First-principles data

compound  symmetry  theory  result
I6In2KPu  R3  r2SCAN+U  unit-cell volume (hexagonal axes, 30 atoms) 1438 Å³
B3 OZn  -  revPBE  unit cell volume 100.3 Å³; number of formula units Z 4
CCdZr2  R-3m  GGA-PBEsol  conventional cell volume (hexagonal axes) 212.0 Å³; number of formula units Z 3; volume per atom 17.67 Å³
LiPbPtY  F-43m  r2SCAN-L  cell volume V (16 atoms) 317.2 Å³
Hg4S3Te5Zn4  P3m1  PET-MAD-S 1.6+D3(BJ) (machine-learned potential)  unit cell volume 444.9 Å³; number of atoms in the cell 16
Cu4LaZn  F-43m  vdW-DF3-opt1  volume of the unit cell (Z = 4) 367.4 Å³; volume per atom 15.31 Å³
HfO3Zn  R-3  GGA-PBEsol  volume of the conventional unit cell (hexagonal axes, 30 atoms) 342.3 Å³
Nb2S4Sr  Pbcm  r²SCAN  unit-cell volume (Z = 4) 593.3 Å³